First-principles data

| formula | symmetry | case | theory | formation energy with Fermi level in mid gap [eV] |
|---|---|---|---|---|
| Ge(SO3)2 | P21/c | interstitial Li, in the growth that favours it most | r²SCAN with HSE06 band edges | 1.26 |